Computed values

## (211)-oriented cubic OsIr₇Al₈ surface (Pm3̄m)
PBEsol results
γ_surf: 2.8 J/m²

## (010)-oriented orthorhombic Co₂(TeO₃)F₂ surface (Pnma), a half layer of TeO termination above O
r2SCAN+U results
γ_surf: 0.7 J/m²